formula; symmetry; functional; hydrogenic donor ionization energy E_D [meV]; hydrogenic donor radius [Å]; static dielectric constant for point-charge screening
chalcopyrite AgGaS2; I-42d; DFT (PBEsol); 18.4; 38.3; 10.2